We ran DFT (r2SCAN) on Sc3IrIn3Ge2 [P-62m] and found that its Sc-3d N(E$_F$) per eV per Sc atom is 0.56, its Ir-5d N(E$_F$) per eV per Ir atom is 0.15, its In-5s N(E$_F$) per eV per In atom is 0.013, its In-5p N(E$_F$) per eV per In atom is 0.11, its Ge-4s N(E$_F$) per eV per Ge atom is 0.011 and its Ge-4p N(E$_F$) per eV per Ge atom is 0.060.
When GdY2Cu3In3 [Amm2] is calculated with DFT (r2SCAN), the Gd-5d N(E$_F$) per eV per Gd atom is 0.59, the Gd-4f N(E$_F$) per eV per Gd atom is 0.020, the Y-4d N(E$_F$) per eV per Y atom is 0.62, the Cu-3d N(E$_F$) per eV per Cu atom is 0.066, the In-5s N(E$_F$) per eV per In atom is 0.021 and the In-5p N(E$_F$) per eV per In atom is 0.31.
We ran r²SCAN+rVV10 on In2GaBi [P21/m] and found that its In-5s N(E$_F$) per eV per In atom is 0.12, its In-5p N(E$_F$) per eV per In atom is 0.26, its Ga-4s N(E$_F$) per eV per Ga atom is 0.088, its Ga-4p N(E$_F$) per eV per Ga atom is 0.30, its Bi-6s N(E$_F$) per eV per Bi atom is 0.039 and its Bi-6p N(E$_F$) per eV per Bi atom is 0.48.
When Tl$_4$PoSe$_5$ [I4/m, #87] is calculated with r²SCAN+rVV10, the Tl-6s N(E$_F$) per eV per Tl atom is 0.33, the Tl-6p N(E$_F$) per eV per Tl atom is 0.11, the Po-6p N(E$_F$) per eV per Po atom is 0.28 and the Se-4p N(E$_F$) per eV per Se atom is 0.53.
When Li$_4$MnNp$_3$Se$_8$ [R$\bar{3}$m, #166] is calculated with DFT (r2SCAN), the Mn-3d N(E$_F$) per eV per Mn atom is 0.009, the Np-6d N(E$_F$) per eV per Np atom is 0.069, the Np-5f N(E$_F$) per eV per Np atom is 0.64 and the Se-4p N(E$_F$) per eV per Se atom is 0.059.
We ran DFT (r2SCAN) on RhTi$_3$S$_6$ [R$\bar{3}$, #148] and found that its Rh-4d N(E$_F$) per eV per Rh atom is 1.05, its Ti-3d N(E$_F$) per eV per Ti atom is 0.94 and its S-3p N(E$_F$) per eV per S atom is 0.17.
When FeTa$_4$Te$_4$ [Pbam, #55] is calculated with r²SCAN+rVV10, the Fe-3d N(E$_F$) per eV per Fe atom is 0.26, the Ta-5d N(E$_F$) per eV per Ta atom is 0.36, the Te-5s N(E$_F$) per eV per Te atom is 0.001 and the Te-5p N(E$_F$) per eV per Te atom is 0.13.
We ran DFT (r2SCAN) on HfPtZn$_2$ [F$\bar{4}$3m, #216] and found that its Hf-5d N(E$_F$) per eV per Hf atom is 1.01, its Pt-5d N(E$_F$) per eV per Pt atom is 0.21 and its Zn-3d N(E$_F$) per eV per Zn atom is 0.014.
When LaScAgGa [F$\bar{4}$3m, #216] is calculated with DFT (r2SCAN), the La-5d N(E$_F$) per eV per La atom is 1.06, the La-4f N(E$_F$) per eV per La atom is 0.076, the Sc-3d N(E$_F$) per eV per Sc atom is 1.36, the Ag-4d N(E$_F$) per eV per Ag atom is 0.096, the Ga-4s N(E$_F$) per eV per Ga atom is 0.019 and the Ga-4p N(E$_F$) per eV per Ga atom is 0.17.
When V$_6$WAl [Amm2, #38] is calculated with DFT (r2SCAN), the V-3d N(E$_F$) per eV per V atom is 1.26, the W-5d N(E$_F$) per eV per W atom is 0.52 and the Al-3p N(E$_F$) per eV per Al atom is 0.33.
We ran DFT (r2SCAN) on Au$_3$In$_2$Sn [P2$_1$/m, #11] and found that its Au-5d N(E$_F$) per eV per Au atom is 0.075, its In-5s N(E$_F$) per eV per In atom is 0.13, its In-5p N(E$_F$) per eV per In atom is 0.36, its Sn-5s N(E$_F$) per eV per Sn atom is 0.081 and its Sn-5p N(E$_F$) per eV per Sn atom is 0.50.
We ran DFT (r2SCAN) on Pd$_6$AuSn$_2$ [C2/m, #12] and found that its Pd-4d N(E$_F$) per eV per Pd atom is 0.27, its Au-5d N(E$_F$) per eV per Au atom is 0.081, its Sn-5s N(E$_F$) per eV per Sn atom is 0.071 and its Sn-5p N(E$_F$) per eV per Sn atom is 0.39.
We ran r²SCAN+rVV10 on BaAuSb$_2$ [Cmcm, #63] and found that its Ba-5d N(E$_F$) per eV per Ba atom is 0.19, its Au-5d N(E$_F$) per eV per Au atom is 0.12, its Sb-5s N(E$_F$) per eV per Sb atom is 0.042 and its Sb-5p N(E$_F$) per eV per Sb atom is 0.43.
When VNi$_{15}$In$_4$ [P4/mmm, #123] is calculated with DFT (r2SCAN), the V-3d N(E$_F$) per eV per V atom is 0.34, the Ni-3d N(E$_F$) per eV per Ni atom is 0.65, the In-5s N(E$_F$) per eV per In atom is 0.082 and the In-5p N(E$_F$) per eV per In atom is 0.13.
We ran DFT (r2SCAN) on Ca$_2$LaAl$_9$ [R$\bar{3}$m, #166] and found that its Ca-3d N(E$_F$) per eV per Ca atom is 0.34, its La-5d N(E$_F$) per eV per La atom is 0.93, its La-4f N(E$_F$) per eV per La atom is 0.16 and its Al-3p N(E$_F$) per eV per Al atom is 0.31.
We ran DFT (r2SCAN) on CeMg2Si2-type BaPd$_2$As$_2$ and found that its Ba-5d N(E$_F$) per eV per Ba atom is 0.20, its Pd-4d N(E$_F$) per eV per Pd atom is 0.19, its As-4s N(E$_F$) per eV per As atom is 0.027 and its As-4p N(E$_F$) per eV per As atom is 0.28.
We ran DFT (r2SCAN) on La3Ni7Au2 [R-3m] and found that its La-5d N(E$_F$) per eV per La atom is 0.50, its La-4f N(E$_F$) per eV per La atom is 0.059, its Ni-3d N(E$_F$) per eV per Ni atom is 0.49 and its Au-5d N(E$_F$) per eV per Au atom is 0.079.
When Ba$_2$Pd$_{12}$As$_7$ [P$\bar{3}$, #147] is calculated with DFT (r2SCAN), the Ba-5d N(E$_F$) per eV per Ba atom is 0.50, the Pd-4d N(E$_F$) per eV per Pd atom is 0.46, the As-4s N(E$_F$) per eV per As atom is 0.043 and the As-4p N(E$_F$) per eV per As atom is 0.65.
When Nb$_4$WMo$_3$ [P4/mmm, #123] is calculated with DFT (r2SCAN), the Nb-4d N(E$_F$) per eV per Nb atom is 0.39, the W-5d N(E$_F$) per eV per W atom is 0.51 and the Mo-4d N(E$_F$) per eV per Mo atom is 0.51.
We ran DFT (r2SCAN) on Ce2Rh6P [Fm-3m] and found that its Ce-5d N(E$_F$) per eV per Ce atom is 0.10, its Ce-4f N(E$_F$) per eV per Ce atom is 0.40, its Rh-4d N(E$_F$) per eV per Rh atom is 0.75 and its P-3p N(E$_F$) per eV per P atom is 0.099.
We ran DFT (r2SCAN) on Ni$_4$CuZn [Cmmm, #65] and found that its Ni-3d N(E$_F$) per eV per Ni atom is 1.65, its Cu-3d N(E$_F$) per eV per Cu atom is 0.19 and its Zn-3d N(E$_F$) per eV per Zn atom is 0.018.
We ran DFT (r2SCAN) on Zr5Pb3S [P63/mcm] and found that its Zr-4d N(E$_F$) per eV per Zr atom is 0.69, its Pb-6s N(E$_F$) per eV per Pb atom is 0.005, its Pb-6p N(E$_F$) per eV per Pb atom is 0.063 and its S-3p N(E$_F$) per eV per S atom is 0.062.
We ran r²SCAN+U+rVV10 on Tl$_2$CrBr$_4$ [I4/mmm, #139] and found that its Tl-6s N(E$_F$) per eV per Tl atom is 0.002, its Tl-6p N(E$_F$) per eV per Tl atom is 0.010, its Cr-3d N(E$_F$) per eV per Cr atom is 0.47 and its Br-4p N(E$_F$) per eV per Br atom is 0.048.
We ran r²SCAN+rVV10 on La$_8$IrAs$_3$Te$_4$ [R$\bar{3}$m, #166] and found that its Te-5p N(E$_F$) per eV per Te atom is 0.066.
When Li4Ba3Sb4 [Immm] is calculated with r²SCAN+rVV10, the Ba-5d N(E$_F$) per eV per Ba atom is 0.076, the Sb-5s N(E$_F$) per eV per Sb atom is 0.007 and the Sb-5p N(E$_F$) per eV per Sb atom is 0.10.
We ran DFT (r2SCAN) on La2Pd2SnP [P-6m2] and found that its La-5d N(E$_F$) per eV per La atom is 0.35, its La-4f N(E$_F$) per eV per La atom is 0.046, its Pd-4d N(E$_F$) per eV per Pd atom is 0.24, its Sn-5s N(E$_F$) per eV per Sn atom is 0.016, its Sn-5p N(E$_F$) per eV per Sn atom is 0.96 and its P-3p N(E$_F$) per eV per P atom is 0.066.
We ran DFT (r2SCAN) on SrCa$_2$Si$_6$ [C2/m, #12] and found that its Sr-4d N(E$_F$) per eV per Sr atom is 0.17, its Ca-3d N(E$_F$) per eV per Ca atom is 0.16 and its Si-3p N(E$_F$) per eV per Si atom is 0.10.
When ZrZnSb2 [P4/mmm] is calculated with DFT (r2SCAN), the Zr-4d N(E$_F$) per eV per Zr atom is 0.55, the Zn-3d N(E$_F$) per eV per Zn atom is 0.006, the Sb-5s N(E$_F$) per eV per Sb atom is 0.037 and the Sb-5p N(E$_F$) per eV per Sb atom is 0.25.
We ran DFT (r2SCAN) on EuPd$_2$Sb$_2$ [P4/nmm, #129] and found that its Eu-5d N(E$_F$) per eV per Eu atom is 0.37, its Eu-4f N(E$_F$) per eV per Eu atom is 0.76, its Pd-4d N(E$_F$) per eV per Pd atom is 0.26, its Sb-5s N(E$_F$) per eV per Sb atom is 0.058 and its Sb-5p N(E$_F$) per eV per Sb atom is 0.41.
When FeIr$_6$Zn [P4/mmm, #123] is calculated with DFT (r2SCAN), the Fe-3d N(E$_F$) per eV per Fe atom is 0.41, the Ir-5d N(E$_F$) per eV per Ir atom is 0.90 and the Zn-3d N(E$_F$) per eV per Zn atom is 0.024.
We ran DFT (r2SCAN) on Ta2RhPt [P4/mmm] and found that its Ta-5d N(E$_F$) per eV per Ta atom is 0.82, its Rh-4d N(E$_F$) per eV per Rh atom is 0.33 and its Pt-5d N(E$_F$) per eV per Pt atom is 0.19.
We ran DFT (r2SCAN) on La6FeNi2 [P21/c] and found that its La-5d N(E$_F$) per eV per La atom is 1.02, its La-4f N(E$_F$) per eV per La atom is 0.098, its Fe-3d N(E$_F$) per eV per Fe atom is 0.57 and its Ni-3d N(E$_F$) per eV per Ni atom is 0.26.